With HSE06 under pressure (with r2SCAN's cells and pressures), we obtain for tetragonal Ca3LaSbTe3 [P4/mmm, No. 123] a derivative of the minimum direct HSE06 bandgap with respect to ln V of 3.32 eV.